Calculated properties

Q: What does rVV10 give for a neutral Se antisite on the Sb site (Se$_{\mathrm{Sb}}$) (site 2 of 2) in Ge$_{3}$Sb$_{2}$Se$_{2}$Te$_{4}$ (No. 8) (periodic cell with 33 atoms)?
A: The density of states within about 0.4 eV of the Fermi level is 0.272 states/eV per atom.

Q: What does LAK give for a substitutional Sc impurity at the Zr site (Sc$_{\mathrm{Zr}}$) in Al$_{4}$ZrHf (No. 216) (on 1 of 4 sublattice sites)?
A: The density of states within about 0.4 eV of the Fermi level is 0.331 states/eV per atom.